{"formula": "galena (PbS)", "xc": "GGA-PBE", "cell volume V [Å³]": 215.9, "number of formula units Z": 4}
{"formula": "BiCa4Br5", "sg": "C2/m, No. 12", "xc": "r2SCAN meta-GGA", "unit cell volume [Å³]": 682.0, "number of formula units Z": 2, "volume per atom [Å³]": 34.10}
{"formula": "Rh3Mn2Sb", "sg": "P-3m1, No. 164", "xc": "r2SCAN meta-GGA", "volume of the unit cell [Å³]": 179.9, "number of formula units Z": 2, "volume per atom [Å³]": 14.99}
{"formula": "Sb2Se3", "sg": "Pnma, No. 62", "xc": "BLYP+D3", "unit cell volume (20 atoms) [Å³]": 611.5, "volume per atom [Å³]": 30.57}
{"formula": "Ga5NP4", "sg": "Imm2, No. 44", "xc": "GGA-PBEsol", "cell volume (Z = 2) [Å³]": 361.6}
{"formula": "ScCo2", "sg": "Fd-3m", "xc": "r2SCANh", "unit cell volume [Å³]": 344.9, "number of formula units Z": 8}
{"formula": "Sn3PoSe8", "sg": "R-3m, No. 166", "xc": "r2SCAN+rVV10", "unit cell volume (hexagonal axes, Z = 3) [Å³]": 990.0, "volume per atom [Å³]": 27.50}
{"formula": "InAgLi2", "sg": "F-43m, No. 216", "xc": "GGA-PBE", "unit-cell volume [Å³]": 287.3, "number of atoms in the cell": 16, "volume per atom [Å³]": 17.95}
{"formula": "SnGa2ZnN4", "sg": "Pmm2, No. 25", "xc": "GGA-PBEsol", "volume of the unit cell (8 atoms) [Å³]": 99.34}
{"formula": "MoZrN2", "sg": "P-6m2, No. 187", "xc": "MACE-MPA-0 (machine-learned potential)", "unit cell volume [Å³]": 44.92, "number of atoms in the cell": 4, "volume per atom [Å³]": 11.23}
{"formula": "zinc-blende ZnS", "sg": "F-43m", "xc": "HSE06 hybrid DFT", "volume of the conventional unit cell [Å³]": 159.2, "number of formula units Z": 4}
{"formula": "Ca5Sr2Rb2", "sg": "Cmcm, No. 63", "xc": "r2SCAN+rVV10", "volume of the conventional unit cell (72 atoms) [Å³]": 4072}
{"formula": "Ta2VN3", "sg": "P-6", "xc": "r2SCAN+rVV10", "unit cell volume [Å³]": 63.97, "number of atoms in the cell": 6, "volume per atom [Å³]": 10.66}
{"formula": "Hg3O2Cl2", "sg": "P21/c", "xc": "r2SCAN+rVV10", "unit cell volume [Å³]": 271.7, "number of atoms in the cell": 14}
{"formula": "Al3PtTa2", "sg": "P6_3/mmc, No. 194", "xc": "r2SCAN meta-GGA", "unit cell volume (Z = 2) [Å³]": 184.7, "volume per atom [Å³]": 15.39}
{"formula": "Ti2CaSrGe2O10", "sg": "P2_1, No. 4", "xc": "r2SCAN meta-GGA", "unit cell volume [Å³]": 398.1, "number of atoms in the cell": 32}
{"formula": "Ag3ScY2S6", "sg": "P31m, No. 157", "xc": "SCAN+rVV10", "volume of the conventional unit cell [Å³]": 265.2, "number of formula units Z": 1, "volume per atom [Å³]": 22.10}
{"formula": "Bi2Te5", "sg": "C2/m, No. 12", "xc": "r2SCAN+D3(BJ)", "unit-cell volume [Å³]": 525.4, "number of atoms in the cell": 14}
{"formula": "SnTiCaBaO6", "sg": "I-4, No. 82", "xc": "SevenNet-0 (machine-learned potential)", "unit cell volume (20 atoms) [Å³]": 262.1}
{"formula": "Lu2N", "sg": "P-3m1, No. 164", "xc": "optB88-vdW", "remark": "doubtful: the cell isn't fully relaxed", "conventional cell volume (3 atoms) [Å³]": 56.09}
{"formula": "K2PbO3", "sg": "Cmc21", "xc": "r2SCAN meta-GGA", "cell volume [Å³]": 444.7, "number of formula units Z": 4}
{"formula": "Ga8Co2Mn", "sg": "I4/mmm, No. 139", "xc": "r2SCAN meta-GGA", "cell volume V [Å³]": 351.6, "number of atoms in the cell": 22, "volume per atom [Å³]": 15.98}
{"formula": "Zn3PtSc4", "sg": "Pmmm, No. 47", "xc": "r2SCAN meta-GGA", "cell volume [Å³]": 145.5, "number of formula units Z": 1, "volume per atom [Å³]": 18.19}
{"formula": "Pt4Fe", "sg": "C2/m, No. 12", "xc": "r2SCAN meta-GGA", "unit cell volume [Å³]": 148.0, "number of atoms in the cell": 10}
{"formula": "AlTi", "sg": "Pmma, No. 51", "xc": "EAM (force field)", "unit-cell volume [Å³]": 133.2, "number of atoms in the cell": 8}
{"formula": "ScLaO3", "sg": "C2/m, No. 12", "xc": "MACE-MPA-0+D3(BJ) (machine-learned potential)", "volume of the unit cell (Z = 4) [Å³]": 290.0, "volume per atom [Å³]": 14.50}
{"formula": "InCuAg4", "sg": "P4/mmm, No. 123", "xc": "r2SCAN meta-GGA", "cell volume [Å³]": 103.3, "number of formula units Z": 1, "volume per atom [Å³]": 17.22}
{"formula": "MnK2I3Cl3", "sg": "Fmm2, No. 42", "xc": "HSE06 hybrid DFT", "volume of the conventional unit cell (36 atoms) [Å³]": 1229}
{"formula": "PaI3", "sg": "P6_3/mmc, No. 194", "xc": "r2SCAN+rVV10", "volume of the unit cell [Å³]": 388.6, "number of formula units Z": 2}
{"formula": "CuCoZr4", "sg": "P4/mcc, No. 124", "xc": "DFT-LDA", "unit cell volume (12 atoms) [Å³]": 209.5}
{"formula": "In4PAs2Sb", "sg": "P-4m2, No. 115", "xc": "optB88-vdW", "unit cell volume (8 atoms) [Å³]": 242.1, "volume per atom [Å³]": 30.26}
{"formula": "WCr2O6", "sg": "P-31c, No. 163", "xc": "GGA-PBE", "cell volume V [Å³]": 186.1, "number of atoms in the cell": 18, "volume per atom [Å³]": 10.34}